At the r2SCAN level, Zn5ZrLa4 (P4/mmm) shows a free-carrier plasma frequency of 3.36 eV, a square root of the mean-square Fermi velocity of 3.36 ×10⁵ m/s, a resistivity–mean free path product (ρλ) of 17.1 ×10⁻¹⁶ Ω m², an ωp,min of 1.97 eV, a maximum Drude plasma frequency of 3.88 eV and a resistivity–mean free path product along the best axis of 13.3 ×10⁻¹⁶ Ω m².
At the PBEsol+SOC level, Ta3ZrC4 (Pm-3m) shows a plasma energy ħω_p of 7.1 eV, a Fermi velocity vF (rms) of 0.85 ×10⁶ m/s, a logarithmic average phonon frequency ω_log of 25 meV, a root-mean-square phonon energy ħω_2 weighted by electron–phonon coupling of 42 meV, a product λ⟨ω²⟩ of electron-phonon coupling strength and mean-square phonon energy of 1200 meV² and a phonon energy at which the cumulative electron-phonon coupling λ(ω) reaches half its total of 18 meV.